Calculated properties

We ran GFN1-xTB (tight binding) on rhombohedral Ti3HfCN3 [R3m] and found that its unit cell volume (hexagonal axes) is 231.4 Å³, its number of formula units Z is 3 and its volume per atom is 9.643 Å³.
We ran DFT-r2SCAN on AuO [P21/c] and found that its volume of the conventional unit cell (Z = 4) is 118.0 Å³.
When orthorhombic La2Pt3Cd3 [Amm2] is calculated with DFT-PBEsol, the unit cell volume is 351.8 Å³ and the number of formula units Z is 2.
We ran DFT-PBEsol on monoclinic In2AlAs2P [Cm] and found that its unit cell volume is 303.6 Å³, its number of atoms in the cell is 12 and its volume per atom is 25.30 Å³.
When monoclinic Bi3Se2S2Cl [C2/m] is calculated with r2SCAN+D4, the unit-cell volume (Z = 2) is 436.2 Å³.
We ran DFT-r2SCAN on tetragonal ordered ZnSe0.8Te0.2 [I-4m2] and found that its volume of the unit cell (20 atoms) is 477.0 Å³ and its volume per atom is 23.85 Å³.
We ran DFT (LDA) on BeMnS2 [I-42d] and found that its volume of the unit cell (Z = 4) is 254.1 Å³.
When rhombohedral Ra2LuNbO6 [R-3m] is calculated with DFT-r2SCAN, the volume of the unit cell (hexagonal axes, 60 atoms) is 920.4 Å³.